compound; symmetry; method; result
CdO7Ta2Zn; Imma; DFT-r2SCAN; "unit cell volume 543.8 Å³; number of formula units Z 4"
Al6Ga3Zn2; R-3m; DFT-r2SCAN; "conventional cell volume (hexagonal axes) 528.3 Å³; number of atoms in the cell 33; volume per atom 16.01 Å³"